MoGa (space group Pm-3m) by LDA (VWN) (remark: doubtful: it includes the strain energy of another functional's geometry) => relative total energy (I41/amd phase taken as zero) 24.98 meV/atom